{"formula": "cubic perovskite cesium calcium fluoride", "sg": "Pm3̄m", "xc": "SCAN", "volume of the conventional unit cell (Z = 1) [Å³]": 91.25}
{"formula": "RhBr3", "sg": "P63/mcm", "xc": "r2SCAN+U+rVV10", "unit cell volume [Å³]": 218.8, "number of formula units Z": 2, "volume per atom [Å³]": 27.35}
{"formula": "V₄SeS₃", "sg": "P6₃/mmc", "xc": "DFT-r2SCAN", "cell volume V [Å³]": 263.7, "number of atoms in the cell": 16}
{"formula": "BaGdCl₅", "sg": "C2/c", "xc": "DFT-r2SCAN", "cell volume V [Å³]": 732.8, "number of atoms in the cell": 28, "volume per atom [Å³]": 26.17}